Calculated properties

Task: estimate the r²SCAN result for a TmZnSn$_2$(112) slab in P4/nmm, tetragonal (top layer Sn, then Tm$_2$Zn$_2$Sn$_2$).
Answer: surface energy 0.80 J/m2

Task: estimate the r²SCAN result for In3GaSb2As2 in Cm.
Answer: volume 30.1 Å³/atom

Q: What does r²SCAN give for paired Ru-on-Sr and Sr-on-Ru antisites in Ruddlesden–Popper Sr$_4$Ru$_3$O$_{10}$ in Cmce, orthorhombic (charge: 0) (remark: ends as another defect, in which an exchanged atom lies far from the site that it was given)?
A: The energy to exchange two nearby atoms is 4.65 eV.

Task: estimate the r2SCAN with HSE06 band edges result for a Li atom occupying a Zn lattice site in MgZn$_2$N$_2$ in P$\bar{3}$m1, trigonal (host decomposition products as atomic reservoirs).
Answer: formation energy with Fermi level at valence band top (charge 0) 1.33 eV and formation energy with Fermi level at valence band top (charge -1) 1.34 eV

Q: What does GGA-PBEsol give for HfSiGe$_2$O$_8$ in Cmm2, orthorhombic?
A: The formation energy is -2.34 eV/atom.

Task: estimate the r²SCAN result for Ti3TcZn2 in P4/mmm.
Answer: magnetic moment 0.00 μB/atom

Q: What does r²SCAN give for La$_8$Ag$_2$Zn in C2/m, monoclinic?
A: The absorption of a small sphere in water (400 to 700 nm) is 19 μm²/μm³ and the absorption of a small sphere in water (700 to 1350 nm) is 3.9 μm²/μm³.

Task: estimate the r2SCAN with HSE06 band edges result for a missing O atom in tetragonal yttrium niobate in I4$_1$/a, tetragonal (remark: further charges may be stable).
Answer: emission width at 300 K (hole capture at charge +1) 0.68 eV

Task: estimate the r2SCAN with HSE06 band edges result for a Ge atom occupying a Ga lattice site in iron trigallide in P4$_2$/mnm, tetragonal (crystallographic position 8j, x/a = 0.34, y/b = 0.34, z/c = 0.26).
Answer: transition level above valence band (+1/0) 0.85 eV and transition level below conduction band (+1/0) 0.12 eV

Q: What does r²SCAN give for NiAuPd$_3$In in P$\bar{6}$m2, hexagonal?
A: The formation energy is -0.17 eV/atom.

Task: estimate the GGA-PBEsol result for LaSc$_3$N$_2$O$_3$ in Cm, monoclinic.
Answer: calculated band gap 1.52 eV

Q: What does r²SCAN give for the (100) surface of TiVPd2Si2 in P21/m?
A: The surface energy is 2.04 J/m2.

Q: What does GFN1-xTB (tight binding) give for B1 indium phosphide (pressure: 1 GPa)?
A: The longitudinal speed of sound in a polycrystal is 5.345 km/s, the transverse speed of sound in a polycrystal is 2.915 km/s and the elastic Debye temperature is 357.4 K.
In the lab, InP (F-43m) at ambient pressure shows a longitudinal speed of sound of 4.99 km/s. In the lab, InP (zincblende, F-43m) at ambient pressure shows a transverse speed of sound of 3.1 km/s (300 K) and a Debye temperature of 321 K (300 K).

Q: What does r2SCAN+rVV10 give for amorphous Ge32As7Se61 (remark: a learned potential made the glass)?
A: The harmonic heat capacity (100 K) is 0.218 J/(g K), the harmonic heat capacity (150 K) is 0.264 J/(g K), the harmonic heat capacity (200 K) is 0.287 J/(g K), the harmonic heat capacity (250 K) is 0.300 J/(g K), the harmonic heat capacity (300 K) is 0.307 J/(g K) and the harmonic heat capacity (400 K) is 0.315 J/(g K).

Task: estimate the r2SCAN+rVV10 result for KAuThTe3 in Cmcm.
Answer: mean Bader charge (K) 0.81 e, mean Bader charge (Au) -0.44 e, mean Bader charge (Th) 2.04 e and mean Bader charge (Te) -0.80 e

Task: estimate the r²SCAN result for Hf$_4$FeNiP$_2$ in Pm, monoclinic.
Answer: volume 16.3 Å³/atom

Task: estimate the r²SCAN result for N on O's site next to interstitial H in beta-Ga2O3 in C2/m (remark: N_O–H_i(+5) may not be converged).
Answer: transition level above valence band (+5/+3) -0.26 eV

Task: estimate the GFN1-xTB (tight binding) result for ordered Sn$_{0.25}$Si$_{0.25}$Ge$_{0.5}$ in P3m1, trigonal.
Answer: lowest optical phonon at the zone centre (negative if imaginary) 25.47 cm⁻¹

Task: estimate the r2SCAN+rVV10 shifted to the HSE06 gap result for PbOs$_2$O$_2$Cl$_6$ in Immm, orthorhombic.
Answer: refractive index at 589 nm (along a) 7.12, refractive index at 589 nm (along b) 2.36 and refractive index at 589 nm (along c) 2.18

Q: What does r2SCAN+rVV10 give for a Sc$_3$ZrSb$_4$(010) slab in Cmmm, orthorhombic (top layer Sc$_2$Sb$_2$, then ScZrSb$_2$)?
A: The work function is 4.01 eV.

Q: What does GGA-PBEsol give for Y2AgAl3 in Cm?
A: The volume is 20.8 Å³/atom.

Task: estimate the r2SCAN with spin–orbit coupling result for KTl$_2$BrF$_2$ in P2$_1$/m, monoclinic.
Answer: valence spin splitting 0.00 meV, valence spin splitting coefficient α 0.00 eV Å, conduction spin splitting 0.00 meV and conduction spin splitting coefficient α 0.00 eV Å

Task: estimate the r²SCAN result for Pd$_3$Pt$_3$Sn$_2$ in Pmmm, orthorhombic.
Answer: formation energy -0.46 eV/atom

Q: What does r²SCAN give for Ti$_3$CO$_2$ in Fddd, orthorhombic?
A: The formation energy is -2.19 eV/atom.

Q: What does r²SCAN give for Mn$_3$AlB$_4$ in Pmmm, orthorhombic?
A: The rms displacement along one axis at 298 K (Mn) is 0.058 Å, the rms displacement along one axis at 298 K (Al) is 0.067 Å and the rms displacement along one axis at 298 K (B) is 0.063 Å.

Q: What does r2SCAN+rVV10 give for CaPbMnSe$_3$ in Cmcm, orthorhombic?
A: The nearest neighbours (Mn–Se) is 2.49 Å, the nearest neighbours (Ca–Se) is 2.95 Å and the nearest neighbours (Pb–Se) is 3.11 Å.

Task: estimate the r2SCAN+rVV10 result for K$_2$ZnSn in P6$_3$/mmc, hexagonal.
Answer: energy above competing phases 69 meV/atom

Q: What does r²SCAN give for La$_3$ScNi$_8$ in R3m, rhombohedral?
A: The colour CIELAB (L*) is 80, the colour CIELAB (a*) is 0.00, the colour CIELAB (b*) is 1 and the colour CIELAB (C*) is 1.

Task: estimate the r²SCAN result for chalcopyrite lithium aluminum telluride.
Answer: volume 30.2 Å³/atom

Q: What does r2SCAN with HSE06 band edges give for interstitial Cu in zinc-blende BP in F-43m?
A: The transition level above valence band (+1/0) is 1.91 eV and the transition level below conduction band (+1/0) is 0.05 eV.

Task: estimate the r2SCAN+rVV10 with HSE06 band edges result for the tetragonal Ga$_2$AsP(001) [zincblende (100)]/orthorhombic SrBi$_2$Ta$_2$O$_9$(100) interface.
Answer: valence offset (film less substrate) 2.32 eV and conduction offset (film less substrate) 0.349 eV

Q: What does LDA give for InIBr2 in Cm (remark: doubtful)?
A: The electron effective mass is 0.29 m_e.